| Compound | Symmetry | Case | Functional | Result |
|---|---|---|---|---|
| triclinic CuGd3O6 | P-1, triclinic | - | r2SCAN+U with independent particles and r2SCAN+U's gap | spread of the onset of absorption between polarisations 0.11 eV; electronic permittivity by independent particles 6.18; absorption coefficient at 589 nm 18.77 per μm; limiting solar efficiency of a film 30 nm thick 9.5 % |
| monoclinic MoO6Sr3 | C2/m, monoclinic | pressurized to 20 GPa | evGW@r2SCAN | calculated band gap 4.6 eV |
| triclinic CaN5OTa3 | P1, triclinic | - | DFT (r2SCAN) | energy of formation -1.6 eV per atom |
| rhombohedral As3NaZn4 | R-3m, rhombohedral | - | HSE06+SOC | undoped Seebeck coefficient with scattering by density of states (600 K) 224 μV/K; undoped Seebeck coefficient with scattering by density of states (900 K) 53 μV/K |
| monoclinic LiNa3O6TeZn | C2, monoclinic | - | DFT (r2SCAN) | energy above hull 0.0 meV/atom; cohesive energy 3.88 eV/atom; density 4.65 g/cm³; formation energy with spin-orbit coupling -1.746 eV/atom |
| NaBaP3O9 | P212121 | at 300 K | DFT (r2SCAN) | frequency below which heat is carried (50%) 36 cm-1 |
| orthorhombic F3NaTl2 | Immm, orthorhombic | - | r2SCAN+rVV10 shifted to the HSE06 gap | calculated onset above band gap 0.01 eV; direct absorption at 589 nm 0.00 per μm; efficiency of an ideal solar cell 0.5 μm thick by direct absorption 11.7 % |
| monoclinic CrK2Se6U2 | C2/m, monoclinic | - | r2SCAN+rVV10 | sizes of spin moments (with spin-orbit coupling, Cr) 3.18 μB; sizes of spin moments (with spin-orbit coupling, U) 2.14 μB; net spin moment (with spin-orbit coupling) 7.77 μB per formula unit |